compound	space group	theory	remark	result
Fe₃Al₂B₂	Cmmm	SCAN+rVV10	other calculations of this phase find no net moment	total magnetic moment 2.36 μB per formula unit
VNi₃Rh	Cm	r2SCAN	-	net magnetic moment per f.u. 1.64 Bohr magnetons
ThTiGe3	P63/mmc	r2SCAN	-	total spin moment 0.00 μB per formula unit
SrCu₉In₂	P4/mbm	r2SCAN	-	total magnetic moment per formula unit 0.00 μB